According to r2SCAN+rVV10, Li$_{2}$C$_{6}$H$_{4}$O$_{8}$S$_{2}$·2H$_{2}$O (P$\bar{1}$, triclinic) has a mean on-site force constant Φ$_{ii}$ of Li of 58 N/m, a mean on-site force constant Φ$_{ii}$ of H of 251 N/m, a mean on-site force constant Φ$_{ii}$ of C of 763 N/m, a mean on-site force constant Φ$_{ii}$ of O of 444 N/m and a mean on-site force constant Φ$_{ii}$ of S of 1186 N/m. According to r2SCAN+rVV10, C2H3KS3 (P21/c) has a mean on-site force constant Φ$_{ii}$ of K of 31 N/m, a mean on-site force constant Φ$_{ii}$ of C of 569 N/m, a mean on-site force constant Φ$_{ii}$ of H of 221 N/m and a mean on-site force constant Φ$_{ii}$ of S of 221 N/m.